| crystal | symmetry | functional | E_above_hull [meV atom⁻¹] | density ρ [g/cm³] | DFT+SOC formation energy [eV/atom] |
|---|---|---|---|---|---|
| BiMnO$_4$ | I4$_1$/a, No. 88 | r2SCAN+U | 188 | 7.24 | -1.268 |